Calculated properties

1. CuBSeS (Cc): r2SCAN electron Frohlich coupling 0.162, electron polaron binding 9.2 meV, electron polaron mass 0.45 m_e, hole Frohlich coupling 0.180, hole polaron binding 10 meV, hole polaron mass 0.45 m_e
2. VNa3OS3 (Pnma): r2SCAN electron Frohlich coupling 7.29, hole Frohlich coupling 5.41, hole polaron binding 183 meV, mean longitudinal polar phonon 31 meV
3. In4Ba5Te4S7 (Imm2): r²SCAN+rVV10 and r²SCAN electron Frohlich coupling 1.12, electron polaron binding 25 meV, electron polaron mass 0.29 m_e, mean longitudinal polar phonon 22 meV
4. Ba2HoB2O6Cl (P2_1/m): r2SCAN electron Frohlich coupling 4.28, electron polaron binding 196 meV, electron polaron mass 3.0 m_e, hole Frohlich coupling 7.96, mean longitudinal polar phonon 43 meV
5. Mg2Ba2B2TeO10 (Cmce): r2SCAN electron Frohlich coupling 2.89, electron polaron binding 168 meV, electron polaron mass 1.2 m_e, hole Frohlich coupling 8.53, mean longitudinal polar phonon 56 meV
6. Na3OsH7 (P42/mnm): r2SCAN electron Frohlich coupling 4.60, electron polaron binding 175 meV, mean longitudinal polar phonon 37 meV
7. La2CF2 (P-3m1): r2SCAN electron Frohlich coupling 1.95, electron polaron binding 108 meV, electron polaron mass 1.1 m_e, hole Frohlich coupling 4.90, hole polaron binding 284 meV, mean longitudinal polar phonon 54 meV
8. MgTi4(PO4)6 (R-3): r2SCAN electron Frohlich coupling 10.0, hole Frohlich coupling 3.93, hole polaron binding 384 meV, hole polaron mass 6.9 m_e, mean longitudinal polar phonon 93 meV
9. ZnCdMg6O8 (P4/mmm): r2SCAN electron Frohlich coupling 1.61, electron polaron binding 123 meV, electron polaron mass 0.40 m_e, mean longitudinal polar phonon 75 meV
10. VAlMg2O6 (R3): r2SCAN electron Frohlich coupling 5.16, hole Frohlich coupling 2.92, hole polaron binding 264 meV, hole polaron mass 3.9 m_e, mean longitudinal polar phonon 87 meV
11. ZnAg2F8 (P2_1/c): r2SCAN electron Frohlich coupling 3.49, electron polaron binding 129 meV, mean longitudinal polar phonon 36 meV
12. ordered Hg0.5Cd0.5O (R-3m): r2SCAN electron Frohlich coupling 0.817, electron polaron binding 38 meV, electron polaron mass 0.38 m_e, mean longitudinal polar phonon 47 meV